Computed values

tetragonal Al2 Ti1 Zn1 (P4/mmm, no. 123); linear response in r²SCAN; electron-phonon coupling parameter λ_el-ph 0.15